Compound, Space group, Theory, Result
Ga4S4TeSe, Imm2, LDA, volume of the unit cell 479.5 Å³; number of formula units Z 2
Ni5AuZn6, Pmmm, PBEsol, volume of the unit cell 145.7 Å³; number of atoms in the cell 12
ZrNiIr, Imma, r2SCAN, volume of the unit cell 182.9 Å³; number of atoms in the cell 12
RuW7S16, Amm2, HSE06+D3, volume of the unit cell 807.4 Å³; number of atoms in the cell 48